Lu4Hf3O12 [P-1, no. 2] / r2SCAN meta-GGA / net magnetic moment: 0.0 μB per atom
FeRuCoNi [Fmmm, no. 69] / GGA-PBEsol / net magnetic moment: 0.8 μB per atom
ZrS3 [P21/m] / HSE06+D3 / net magnetic moment: 0.0 μB per atom
HgSbF7 [Pnma] / r²SCAN+rVV10 / net magnetic moment: 0.0 μB per atom
Zn2Mo3O8 [P63mc, no. 186] / r2SCAN meta-GGA / net magnetic moment: 0.0 μB per atom
YbPt2Si [Pnma] / r2SCAN meta-GGA / net magnetic moment: 0.0 μB per atom
TiVN2 [I41/amd, no. 141] / r2SCAN meta-GGA / net magnetic moment: 0.0 μB per atom
YbB12 [Fm-3m] / r2SCAN meta-GGA / net magnetic moment: 0.0 μB per atom
Ti4AuGa2Al9 [I4/mmm, no. 139] / r2SCAN meta-GGA / net magnetic moment: 0.0 μB per atom
hexagonal gadolinium sesquioxide, -0.8% (11-20) biaxial strain / GGA-PBEsol / net magnetic moment: 2.8 μB per atom
Na2CaUTe4 [P2/m, no. 10] / r²SCAN+rVV10 / net magnetic moment: 0.2 μB per atom
InTi5S8 [C2/m, no. 12] / r2SCAN meta-GGA / net magnetic moment: 0.0 μB per atom
LiCaAs [Pnma] / r²SCAN+rVV10 / net magnetic moment: 0.0 μB per atom
Co2ZnSi [Fm-3m, no. 225] / r2SCAN meta-GGA / net magnetic moment: 0.0 μB per atom
TlAg2HgF8 [F222, no. 22] / r2SCAN meta-GGA / net magnetic moment: 0.0 μB per atom
L12 ThRh3 / r2SCAN meta-GGA / net magnetic moment: 0.0 μB per atom